Simulation summary

PBEsol+DMFT run on orthorhombic TcPt₃O₆ (Cmmm), -3% (010) biaxial strain finished: coefficient of the T-linear term in the electronic heat capacity = 14.97 mJ/(mol K²)
r2SCAN run on tetragonal LaGa₅ (I4/mmm) finished: E_hull = 11 meV atom⁻¹, cohesive energy = 3.49 eV atom⁻¹, total density of states (TDOS) at EF = 0.24 per eV per atom, γ_bare = 3.30 mJ/(mol K²), theoretical density = 6.62 g/cm³
PBEsol+DMFT run on orthorhombic V₂TiWS₈ (Pmm2) finished: coefficient of the T-linear term in the electronic heat capacity = 36.06 mJ/(mol K²)
PBEsol+DMFT run on IrCo3 (Imm2), +1.6% biaxial strain in the (001) plane finished: coefficient of the T-linear term in the electronic heat capacity = 47.52 mJ/(mol K²)
PBEsol+DMFT run on Co2PtNi3 (R-3m), (0001) surface, 12.4 Å film finished: coefficient of the T-linear term in the electronic heat capacity = 160.44 mJ/(mol K²)
PBEsol+DMFT run on Ca2Cu3O5 (Cmmm) finished: coefficient of the T-linear term in the electronic heat capacity = 10.81 mJ/(mol K²)
r2SCAN+U run on β1-potassium hexafluorouranate(IV) (K2UF6) finished: Cv(50 K) = 45.0 J/(mol K), Cv(100 K) = 111.6 J/(mol K), Cv(200 K) = 178.2 J/(mol K), Cv(298 K) = 200.7 J/(mol K), Cv(600 K) = 217.8 J/(mol K), Cv(1000 K) = 222.3 J/(mol K)
PBEsol+DMFT run on orthorhombic Cu₂NiSiSe₄ (Fmm2) finished: coefficient of the T-linear term in the electronic heat capacity = 27.632 mJ/(mol K²)
r2SCAN run on AcIrBeN (P4/nmm) finished: E_hull = 0.0 meV atom⁻¹, cohesive energy = 5.82 eV atom⁻¹, total density of states (TDOS) at EF = 0.27 per eV per atom, γ_bare = 2.52 mJ/(mol K²), theoretical density = 11.53 g/cm³, formation enthalpy with spin-orbit coupling = -1.008 eV atom⁻¹
r2SCAN run on rhombohedral BaPdCuIn (R3m) finished: E_hull = 66 meV atom⁻¹, cohesive energy = 3.56 eV atom⁻¹, total density of states (TDOS) at EF = 0.57 per eV per atom, γ_bare = 5.40 mJ/(mol K²), theoretical density = 6.80 g/cm³
r2SCAN run on rhombohedral Ca₅In₂ (R3̄m) finished: E_hull = 12 meV atom⁻¹, cohesive energy = 2.59 eV atom⁻¹, total density of states (TDOS) at EF = 0.15 per eV per atom, γ_bare = 2.45 mJ/(mol K²), theoretical density = 3.05 g/cm³
r2SCAN run on cubic EuMgCdTl (F4̄3m) finished: E_hull = 0.0 meV atom⁻¹, cohesive energy = 2.12 eV atom⁻¹, total density of states (TDOS) at EF = 0.40 per eV per atom, γ_bare = 3.76 mJ/(mol K²), theoretical density = 7.97 g/cm³, formation enthalpy with spin-orbit coupling = -0.381 eV atom⁻¹
r2SCAN run on trigonal PdPt₃Ag₂ (P3̄m1) finished: E_hull = 10 meV atom⁻¹, cohesive energy = 4.54 eV atom⁻¹, total density of states (TDOS) at EF = 0.66 per eV per atom, γ_bare = 9.36 mJ/(mol K²), theoretical density = 15.98 g/cm³, formation enthalpy with spin-orbit coupling = -0.050 eV atom⁻¹
r2SCAN run on cubic ScRhPtCu (F4̄3m) finished: E_hull = 92 meV atom⁻¹, cohesive energy = 5.46 eV atom⁻¹, total density of states (TDOS) at EF = 0.49 per eV per atom, γ_bare = 4.64 mJ/(mol K²), theoretical density = 11.33 g/cm³, formation enthalpy with spin-orbit coupling = -0.682 eV atom⁻¹
r2SCAN run on Ti2C (Pbcn) finished: E_hull = 67 meV atom⁻¹, cohesive energy = 6.35 eV atom⁻¹, total density of states (TDOS) at EF = 0.64 per eV per atom, γ_bare = 4.50 mJ/(mol K²), theoretical density = 4.58 g/cm³
r2SCAN run on orthorhombic CaPd₂As (Pnma) finished: E_hull = 0.0 meV atom⁻¹, cohesive energy = 4.15 eV atom⁻¹, total density of states (TDOS) at EF = 0.40 per eV per atom, γ_bare = 3.80 mJ/(mol K²), theoretical density = 7.35 g/cm³